Computed values

According to r2SCAN meta-GGA, orthorhombic Mn₂SnSe₃S [Amm2, No. 38] has a cell volume (14 atoms) of 310.7 Å³.
At the DFT (PBE) level, cubic Mg₂Si (magnesium silicide) [Fm3̄m, No. 225] shows a cell volume (Z = 4) of 257.2 Å³.
At the PET-MAD-S 1.6 (machine-learned potential) level, cubic CdHg₃Te₄ (cadmium mercury telluride) [P4̄3m, No. 215] shows a cell volume of 283.7 Å³ and a number of formula units Z of 1.
At the r2SCAN meta-GGA level, hexagonal LiYGa₄ intermetallic [P6̄m2, No. 187] shows a cell volume (Z = 1) of 110.5 Å³.
At the SevenNet-l3i5 (machine-learned potential) level, hexagonal VSb (vanadium antimonide) [P6/mmm, No. 191] shows a cell volume (Z = 3) of 115.3 Å³.
At the DFT (PBEsol) level, tetragonal Rb₂PdH₄ (rubidium palladium hydride) [I4/mmm, No. 139] shows a cell volume (14 atoms) of 289.4 Å³ and a volume per atom of 20.67 Å³.
At the DFT (PBEsol) level, monoclinic SrCaAu₄Al₂ intermetallic [C2/m, No. 12] shows a cell volume of 697.1 Å³ and a number of formula units Z of 4.
According to MACE-MPA-0 (machine-learned potential), tetragonal BaPbHf₂O₆ (barium lead hafnium oxide) [P4/mmm, No. 123] has a cell volume (Z = 1) of 146.3 Å³.
At the r2SCAN meta-GGA level, TaPt2Ni [F222] shows a cell volume of 232.3 Å³ and a number of atoms in the cell of 16.
At the PBE+U level, Sr2Ni7F18 [P-1] shows a cell volume of 330.8 Å³, a number of formula units Z of 1 and a volume per atom of 12.25 Å³.
According to r2SCAN meta-GGA, monoclinic Pd₃Hg₇ intermetallic [P2₁/m, No. 11] has a cell volume of 914.0 Å³, a number of atoms in the cell of 40 and a volume per atom of 22.85 Å³.
At the r2SCAN meta-GGA level, monoclinic Na₄PdGeO₆ [C2, No. 5] shows a cell volume (24 atoms) of 257.3 Å³.
According to HSE06 hybrid DFT, orthorhombic Mg₆SiSn [Amm2, No. 38] has a cell volume of 342.7 Å³ and a number of formula units Z of 2.
According to PBE+D3, rhombohedral AgLiCl₂ (silver lithium chloride) [R3̄m, No. 166] has a cell volume (hexagonal axes, 12 atoms) of 230.9 Å³ and a volume per atom of 19.24 Å³.
According to revTPSS, trigonal SrZn₂As₂ (strontium zinc arsenide) [P3̄m1, No. 164] has a cell volume of 110.5 Å³, a number of formula units Z of 1 and a volume per atom of 22.11 Å³.
According to r²SCAN+rVV10, tetragonal SrLaZr₂O₆ (strontium lanthanum zirconium oxide) [I4̄2m, No. 121] has a cell volume of 276.8 Å³ and a number of formula units Z of 2.
At the MACE-MPA-0 (machine-learned potential) level, cubic Ti₂O₃ (titanium oxide) [Ia3̄, No. 206] shows a cell volume of 855.8 Å³, a number of atoms in the cell of 80 and a volume per atom of 10.70 Å³.
According to DFT-LDA, orthorhombic GaSbO₄ [Cmmm, No. 65] has a cell volume of 126.6 Å³ and a number of atoms in the cell of 12.
According to r2SCAN meta-GGA, beta-Li₃TaO₄ has a cell volume of 595.2 Å³ and a number of atoms in the cell of 64.
According to DFT (PBEsol), hexagonal Zr₂BP [P6₃/mmc, No. 194] has a cell volume (Z = 2) of 130.3 Å³.
At the r2SCAN meta-GGA level, TaIr7 [Fm-3m] shows a cell volume (Z = 4) of 464.6 Å³ and a volume per atom of 14.52 Å³.
At the r2SCAN meta-GGA level, tetragonal Cu₉In₂Ge (copper indium germanide) [P4/mmm, No. 123] shows a cell volume of 159.9 Å³, a number of formula units Z of 1 and a volume per atom of 13.32 Å³.
At the r2SCAN meta-GGA level, Mn2Ga6P [P2221] shows a cell volume (Z = 6) of 934.7 Å³.
According to r²SCAN+rVV10, monoclinic Zr₂VN₃ (zirconium vanadium nitride) [C2/m, No. 12] has a cell volume of 135.1 Å³, a number of formula units Z of 2 and a volume per atom of 11.26 Å³.